First-principles data

According to DFT-r2SCAN, Mg5Au2Ga (Pbam, #55) has a reflectivity (450 nm) of 78 %, a reflectivity (550 nm) of 79 %, a reflectivity (633 nm) of 79 % and a reflectivity (650 nm) of 79 %.